Simulation summary

formula & symmetry & system & method & remark & result \\
\hline
monoclinic HfO$_2$ & P2$_1$/c & sulfur on the oxygen site next to niobium on the hafnium site & HSE06 & a level of Nb_Hf–S_O may be missing & net spin moment (charge +5) 0 μB; net spin moment (charge +3) 0 μB; net spin moment (charge +1) 0 μB; net spin moment (charge 0) 1 μB; net spin moment (charge -1) 2 μB \\
LaYInSn & Amm2 & - & r²SCAN & - & unscreened plasma energy of free electrons 2.77 eV; least unscreened plasma energy over polarisations 1.91 eV; lowest plasmon 12.35 eV; sunlight absorbed by an opaque piece 54 %; daylight through a 10 nm film 27 %; width of hyperbolic range 0.00 eV \\